Computed values

* C12H20 in P-1, no. 2: r²SCAN+rVV10 distance to the next valence band 1.34 eV